compound, symmetry, theory, result
RaSc2Si3O10, "P21/m, no. 11", DFT-r2SCAN, Sc 3d orbital occupancy per atom 1.1; DOS-weighted average of E − E_VBM over occupied Sc 3d states -2.72 eV; Si 3p orbital occupancy per atom 0.9; DOS-weighted average of E − E_VBM over occupied Si 3p states -4.12 eV; O 2p orbital occupancy per atom 5.1; DOS-weighted average of E − E_VBM over occupied O 2p states -2.38 eV
CrFe7, "I4/mmm, no. 139", DFT-r2SCAN, Cr 3d orbital occupancy per atom 5.0; normalized first moment of the occupied Cr 3d projected density of states about E_F -3.32 eV; Fe 3d orbital occupancy per atom 6.8; normalized first moment of the occupied Fe 3d projected density of states about E_F -2.69 eV
LaAuOS, "P21, no. 4", DFT-r2SCAN, La 5d orbital occupancy per atom 1.3; DOS-weighted average of E − E_VBM over occupied La 5d states -3.25 eV; La 4f orbital occupancy per atom 0.2; DOS-weighted average of E − E_VBM over occupied La 4f states -2.51 eV; Au 5d orbital occupancy per atom 9.5; DOS-weighted average of E − E_VBM over occupied Au 5d states -2.88 eV
K3Ca2BiO6, "C2/m, no. 12", DFT-r2SCAN, K 3p orbital occupancy per atom 6.0; DOS-weighted average of E − E_VBM over occupied K 3p states -12.03 eV; Bi 6s orbital occupancy per atom 1.0; DOS-weighted average of E − E_VBM over occupied Bi 6s states -7.85 eV; Bi 6p orbital occupancy per atom 1.2; DOS-weighted average of E − E_VBM over occupied Bi 6p states -2.94 eV
Pt6CuGa, "Fm-3m, no. 225", DFT-r2SCAN, Ga 4p orbital occupancy per atom 2.2; normalized first moment of the occupied Ga 4p projected density of states about E_F -4.99 eV
MgHfAuIn, P4mm, DFT-r2SCAN, Hf 5d orbital occupancy per atom 3.2; normalized first moment of the occupied Hf 5d projected density of states about E_F -2.22 eV; Au 5d orbital occupancy per atom 9.6; normalized first moment of the occupied Au 5d projected density of states about E_F -5.35 eV; In 5s orbital occupancy per atom 1.2; normalized first moment of the occupied In 5s projected density of states about E_F -6.00 eV
In(SeO3)(OH), "P-1, no. 2", DFT-r2SCAN, In 5s orbital occupancy per atom 0.5; DOS-weighted average of E − E_VBM over occupied In 5s states -5.39 eV; In 5p orbital occupancy per atom 0.8; DOS-weighted average of E − E_VBM over occupied In 5p states -3.69 eV; H 1s orbital occupancy per atom 0.3; DOS-weighted average of E − E_VBM over occupied H 1s states -5.36 eV
Mn3As2, "Cmc21, no. 36", DFT-r2SCAN, Mn 3d orbital occupancy per atom 5.5; normalized first moment of the occupied Mn 3d projected density of states about E_F -3.56 eV; As 4s orbital occupancy per atom 1.7; normalized first moment of the occupied As 4s projected density of states about E_F -11.81 eV; As 4p orbital occupancy per atom 4.3; normalized first moment of the occupied As 4p projected density of states about E_F -3.84 eV
TbPdIn, P-62m, DFT-r2SCAN, Tb 5d orbital occupancy per atom 2.0; normalized first moment of the occupied Tb 5d projected density of states about E_F -2.27 eV; Pd 4d orbital occupancy per atom 9.3; normalized first moment of the occupied Pd 4d projected density of states about E_F -3.33 eV; In 5s orbital occupancy per atom 1.1; normalized first moment of the occupied In 5s projected density of states about E_F -5.79 eV
Tl2MnCr2Te6, C2/m, r2SCAN+rVV10, Tl 6s orbital occupancy per atom 1.8; normalized first moment of the occupied Tl 6s projected density of states about E_F -5.36 eV; Tl 6p orbital occupancy per atom 1.2; Mn 3d orbital occupancy per atom 5.5; normalized first moment of the occupied Mn 3d projected density of states about E_F -3.51 eV; Cr 3d orbital occupancy per atom 4.8
Ce2NiB10, "Pbam, no. 55", DFT-r2SCAN, B 2p orbital occupancy per atom 2.4; normalized first moment of the occupied B 2p projected density of states about E_F -5.00 eV
TiFeAl, "Cmcm, no. 63", DFT-r2SCAN, Ti 3d orbital occupancy per atom 3.0; normalized first moment of the occupied Ti 3d projected density of states about E_F -1.70 eV; Fe 3d orbital occupancy per atom 6.8; normalized first moment of the occupied Fe 3d projected density of states about E_F -2.26 eV; Al 3p orbital occupancy per atom 2.6; normalized first moment of the occupied Al 3p projected density of states about E_F -3.06 eV
V3Al, "P21/m, no. 11", DFT-r2SCAN, V 3d orbital occupancy per atom 4.0; normalized first moment of the occupied V 3d projected density of states about E_F -1.59 eV; Al 3p orbital occupancy per atom 2.6; normalized first moment of the occupied Al 3p projected density of states about E_F -3.11 eV
La3IrPt2Zn3, "P-62m, no. 189", DFT-r2SCAN, Pt 5d orbital occupancy per atom 9.0; normalized first moment of the occupied Pt 5d projected density of states about E_F -3.51 eV; Zn 3d orbital occupancy per atom 10; normalized first moment of the occupied Zn 3d projected density of states about E_F -7.24 eV
Zn2NI, "Pnma, no. 62", DFT-r2SCAN, Zn 3d orbital occupancy per atom 9.9; DOS-weighted average of E − E_VBM over occupied Zn 3d states -5.86 eV; N 2p orbital occupancy per atom 4.8; DOS-weighted average of E − E_VBM over occupied N 2p states -2.73 eV; I 5p orbital occupancy per atom 5.7; DOS-weighted average of E − E_VBM over occupied I 5p states -1.62 eV
Y2NiGa3, "Pmm2, no. 25", DFT-r2SCAN, Ga 4p orbital occupancy per atom 2.3; normalized first moment of the occupied Ga 4p projected density of states about E_F -2.63 eV